[PBE] Na in Pm3̄n: conventional cell volume (8 atoms) = 299.3 Å³, volume per atom = 37.41 Å³
[MACE-MPA-0 (machine-learned potential)] Ni₁₀AlGaAs₂ in I4/mmm: unit-cell volume = 344.4 Å³, number of formula units Z = 2